Crystal & Symmetry & Theory & Unit cell volume (hexagonal axes, Z = 3) [Å³] \\
\hline
Ca$_4$N$_2$HI & R$\bar{3}$m & r²SCAN & 463.7 \\